First-principles data

## LaCrSb3 [Pbcm, orthorhombic]
r2SCAN+rVV10 results
remark: metallic, and in good metals electrons carry most of the heat
Pugh's ductility index (B/G): 1.88
compressional wave velocity: 4.00 km s⁻¹
speed of sound (transverse waves): 2.23 km s⁻¹
Debye-averaged speed of sound: 2.48 km s⁻¹
Θ_D: 250 K
minimum lattice thermal conductivity: 0.54 W/mK

## Al2O3 [C2/m, monoclinic]
r2SCAN results
Pugh's ductility index (B/G): 2.57
compressional wave velocity: 8.40 km s⁻¹
speed of sound (transverse waves): 4.25 km s⁻¹
Debye-averaged speed of sound: 4.76 km s⁻¹
Θ_D: 638 K
minimum lattice thermal conductivity: 1.9 W/mK
experiment: Al2O3 (R-3c): longitudinal speed of sound 10.7 km/s (ceramic, hot-pressed, density 3.92 g/cm3, ultrasonic velocity); Al2O3 (corundum, R-3c): transverse speed of sound 6.12 km/s (slower of two shear branches); Al2O3 (phase not stated): Debye temperature 1032 K (298 K)

## Ga3Sn4 [C2/m]
r2SCAN results
remark: metallic, and in good metals electrons carry most of the heat
Pugh's ductility index (B/G): 2.71
compressional wave velocity: 3.50 km s⁻¹
speed of sound (transverse waves): 1.74 km s⁻¹
Debye-averaged speed of sound: 1.95 km s⁻¹
Θ_D: 201 K
minimum lattice thermal conductivity: 0.47 W/mK

## CaAg2SnSe4 [I222, orthorhombic]
r2SCAN+rVV10 results
Pugh's ductility index (B/G): 4.26
compressional wave velocity: 2.84 km s⁻¹
speed of sound (transverse waves): 1.20 km s⁻¹
Debye-averaged speed of sound: 1.36 km s⁻¹
Θ_D: 137 K
minimum lattice thermal conductivity: 0.33 W/mK

## Zr2Ni3IrSi4 [P-4m2, tetragonal]
r2SCAN results
remark: metallic, and in good metals electrons carry most of the heat
Pugh's ductility index (B/G): 2.38
compressional wave velocity: 6.19 km s⁻¹
speed of sound (transverse waves): 3.21 km s⁻¹
Debye-averaged speed of sound: 3.59 km s⁻¹
Θ_D: 444 K
minimum lattice thermal conductivity: 1.2 W/mK

## CaMgBi [I4/mmm, tetragonal]
r2SCAN+rVV10 results
remark: metallic, and in good metals electrons carry most of the heat
Pugh's ductility index (B/G): 1.48
compressional wave velocity: 3.87 km s⁻¹
speed of sound (transverse waves): 2.30 km s⁻¹
Debye-averaged speed of sound: 2.55 km s⁻¹
Θ_D: 251 K
minimum lattice thermal conductivity: 0.51 W/mK

## ScHfRuRh [F-43m, cubic]
r2SCAN results
remark: metallic, and in good metals electrons carry most of the heat
Pugh's ductility index (B/G): 2.14
compressional wave velocity: 5.23 km s⁻¹
speed of sound (transverse waves): 2.81 km s⁻¹
Debye-averaged speed of sound: 3.13 km s⁻¹
Θ_D: 365 K
minimum lattice thermal conductivity: 0.92 W/mK

## NiInCr4S8 [F-43m]
r2SCAN results
Pugh's ductility index (B/G): 2.16
compressional wave velocity: 5.86 km s⁻¹
speed of sound (transverse waves): 3.14 km s⁻¹
Debye-averaged speed of sound: 3.50 km s⁻¹
Θ_D: 397 K
minimum lattice thermal conductivity: 0.98 W/mK

## La2PtCu3Ge4 [P-4m2, tetragonal]
r2SCAN results
remark: metallic, and in good metals electrons carry most of the heat
Pugh's ductility index (B/G): 2.37
compressional wave velocity: 4.43 km s⁻¹
speed of sound (transverse waves): 2.31 km s⁻¹
Debye-averaged speed of sound: 2.58 km s⁻¹
Θ_D: 291 K
minimum lattice thermal conductivity: 0.72 W/mK

## YCrTeO6 [P-31c, trigonal]
r2SCAN+U results
Pugh's ductility index (B/G): 2.03
compressional wave velocity: 6.99 km s⁻¹
speed of sound (transverse waves): 3.81 km s⁻¹
Debye-averaged speed of sound: 4.25 km s⁻¹
Θ_D: 549 K
minimum lattice thermal conductivity: 1.5 W/mK

## SrZnNiF6 [P-31c, trigonal]
r2SCAN+U results
Pugh's ductility index (B/G): 2.79
compressional wave velocity: 5.15 km s⁻¹
speed of sound (transverse waves): 2.54 km s⁻¹
Debye-averaged speed of sound: 2.85 km s⁻¹
Θ_D: 352 K
minimum lattice thermal conductivity: 0.98 W/mK

## LaRh4Bi12 [Im-3, cubic]
r2SCAN+rVV10 results
remark: metallic, and in good metals electrons carry most of the heat
Pugh's ductility index (B/G): 2.57
compressional wave velocity: 3.35 km s⁻¹
speed of sound (transverse waves): 1.70 km s⁻¹
Debye-averaged speed of sound: 1.90 km s⁻¹
Θ_D: 188 K
minimum lattice thermal conductivity: 0.42 W/mK

## Y2CuSi3 [P6/mmm, hexagonal]
r2SCAN results
remark: metallic, and in good metals electrons carry most of the heat
Pugh's ductility index (B/G): 1.38
compressional wave velocity: 6.58 km s⁻¹
speed of sound (transverse waves): 4.00 km s⁻¹
Debye-averaged speed of sound: 4.42 km s⁻¹
Θ_D: 495 K
minimum lattice thermal conductivity: 1.2 W/mK

## Sr3Al2SnSi [Imm2, orthorhombic]
r2SCAN results
remark: metallic, and in good metals electrons carry most of the heat
Pugh's ductility index (B/G): 1.38
compressional wave velocity: 4.77 km s⁻¹
speed of sound (transverse waves): 2.89 km s⁻¹
Debye-averaged speed of sound: 3.20 km s⁻¹
Θ_D: 307 K
minimum lattice thermal conductivity: 0.61 W/mK

## Sc4NiZn3 [P4/mmm, tetragonal]
r2SCAN results
remark: metallic, and in good metals electrons carry most of the heat
Pugh's ductility index (B/G): 1.91
compressional wave velocity: 5.46 km s⁻¹
speed of sound (transverse waves): 3.03 km s⁻¹
Debye-averaged speed of sound: 3.38 km s⁻¹
Θ_D: 386 K
minimum lattice thermal conductivity: 0.94 W/mK

## orthorhombic I
r2SCAN+rVV10 results
Pugh's ductility index (B/G): 1.54
compressional wave velocity: 2.27 km s⁻¹
speed of sound (transverse waves): 1.34 km s⁻¹
Debye-averaged speed of sound: 1.48 km s⁻¹
Θ_D: 129 K
minimum lattice thermal conductivity: 0.23 W/mK
experiment: Debye temperature 106 K (calorimetric, fitted to heat capacity curve)